Formula	Symmetry	System	Functional	Maximum first-shell Hf–neighbour separation r_max [angstrom]	Average strain perpendicular to the loading direction [%]
hafnium iron copper phosphide (Hf4FeCuP2)	Pm	+2% [001] uniaxial strain	DFT (r2SCAN)	3.033	-0.565